DFT results

Sc2WO6 (P42/mnm), self-trapped hole by r²SCAN -> self-trapping energy E_ST 0.43 eV, level energy relative to the VBM (E − E_VBM) 1.57 eV, distortion energy E_dist 1.14 eV, migration barrier 0.31 eV